Simulation summary

## orthorhombic ordered MgS0.25Se0.75 (Amm2, #38)
HSE results
longest Se bond length in the first coordination shell: 2.581 Å